DFT results

Q: What does PBE+U give for RbCoRe<sub>2</sub>O<sub>8</sub> (space group P-3m1, #164)?
A: The magnetic moment is 0.00 μB/formula unit.

Task: estimate the DFT (r2SCAN) result for Lu<sub>2</sub>NiBeB<sub>8</sub> (space group Amm2, #38).
Answer: magnetic moment 0.81 μB/formula unit

Q: What does optB86b-vdW give for LaBi (space group I4/mmm)?
A: The magnetic moment is 0.00 μB/formula unit.

Q: What does r2SCAN+U give for ZnNi<sub>2</sub>Co<sub>2</sub>O<sub>5</sub> (space group I4/mmm, #139)?
A: The magnetic moment is 0.00 μB/formula unit.

Task: estimate the DFT (r2SCAN) result for Y<sub>4</sub>Pt<sub>3</sub>Ga (space group Pmm2, #25).
Answer: magnetic moment 0.00 μB/formula unit

Q: What does r2SCAN+U+rVV10 give for MnCl4 (space group P2/c)?
A: The magnetic moment is 3.0 μB/formula unit.

Q: What does DFT (r2SCAN) give for VW<sub>4</sub>Si<sub>2</sub>B (space group I4/mcm, #140)?
A: The magnetic moment is 0.00 μB/formula unit.

Q: What does DFT (r2SCAN) give for FeRuIrGe (space group P4/nmm, #129)?
A: The magnetic moment is 4.59 μB/formula unit.

Task: estimate the DFT (r2SCAN) result for Li<sub>2</sub>Ni<sub>3</sub>O<sub>5</sub> (space group R-3m, #166) (remark: the magnetic order is undecided).
Answer: magnetic moment 4.0 μB/formula unit

Task: estimate the DFT (r2SCAN) result for SnAs<sub>3</sub> (space group R-3m, #166).
Answer: magnetic moment 0.00 μB/formula unit

Task: estimate the r2SCAN+U result for Ni2Al2O5 (space group P-1).
Answer: magnetic moment 0.00 μB/formula unit

Task: estimate the PBE+U result for Li<sub>4</sub>BiCo<sub>3</sub>O<sub>8</sub> (space group C2/m, #12) (remark: another spin order may be lower).
Answer: magnetic moment 2.02 μB/formula unit

Q: What does r2SCAN+U give for MnCrF<sub>6</sub> (space group P2<sub>1</sub>/c, #14) (remark: the magnetic order is undecided)?
A: The magnetic moment is 4.0 μB/formula unit.

Task: estimate the DFT (r2SCAN) result for MnFe (space group Pm-3m) (remark: other calculations of this phase find no net moment).
Answer: magnetic moment 3.07 μB/formula unit

Task: estimate the DFT (r2SCAN) result for Ca2CuSi2 (space group Cmcm).
Answer: magnetic moment 0.00 μB/formula unit

Q: What does DFT (r2SCAN) give for FeAlB (space group Pmma, #51)?
A: The magnetic moment is 0.65 μB/formula unit.

Task: estimate the PBE0 result for Ca<sub>7</sub>LaF<sub>16</sub> (space group Fm-3m, #225) (remark: the magnetic order is undecided).
Answer: magnetic moment 0.00 μB/formula unit

Q: What does r2SCANh give for Ti<sub>3</sub>GeO<sub>8</sub> (space group P2/m, #10)?
A: The magnetic moment is 0.00 μB/formula unit.

Q: What does DFT-PBEsol give for Sc<sub>3</sub>NiSi<sub>3</sub> (space group C2/m, #12)?
A: The magnetic moment is 0.00 μB/formula unit.

Q: What does rev-vdW-DF2 give for Fe<sub>2</sub>PCl (space group P4mm, #99) (remark: another spin order may be lower)?
A: The magnetic moment is 4.25 μB/formula unit.

Q: What does r2SCAN+U give for Cs<sub>2</sub>Cu<sub>3</sub>VF<sub>12</sub> (space group Cm, #8)?
A: The magnetic moment is 0.00 μB/formula unit.

Task: estimate the vdW-DF-C09 result for Hf<sub>2</sub>CrNi (space group P4/mmm, #123).
Answer: magnetic moment 1.10 μB/formula unit

Task: estimate the hybrid DFT (HSE06) result for BeZnSi<sub>2</sub>As<sub>4</sub> (space group I-42m, #121).
Answer: magnetic moment 0.00 μB/formula unit

Q: What does r2SCAN+D4 give for SiPH6I (space group Cmc21)?
A: The magnetic moment is 0.00 μB/formula unit.

Task: estimate the DFT (r2SCAN) result for CsSbTeO<sub>6</sub> (space group Imma, #74).
Answer: magnetic moment 0.00 μB/formula unit

Task: estimate the r2SCAN+rVV10 result for SrZnOSe (space group P6<sub>3</sub>mc, #186).
Answer: magnetic moment 0.00 μB/formula unit

Q: What does r2SCAN+U give for Li<sub>5</sub>Ni<sub>3</sub>Sn<sub>2</sub>O<sub>10</sub> (space group P-1, #2)?
A: The magnetic moment is 5.0 μB/formula unit.

Q: What does DFT (r2SCAN) give for TiFePt<sub>2</sub> (space group P4/mmm, #123)?
A: The magnetic moment is 1.97 μB/formula unit.

Q: What does MS1 give for Co4PtAl3 (space group P4mm) (remark: another spin order may be lower)?
A: The magnetic moment is 5.70 μB/formula unit.

Q: What does r2SCAN+rVV10 give for BiSc3O6 (space group Ia-3)?
A: The magnetic moment is 0.00 μB/formula unit.

Task: estimate the r2SCAN+rVV10 result for Ba20OTe19 (space group P-1).
Answer: magnetic moment 0.00 μB/formula unit

Task: estimate the BLYP result for NiPt (space group Amm2, #38) (remark: another spin order may be lower).
Answer: magnetic moment 1.12 μB/formula unit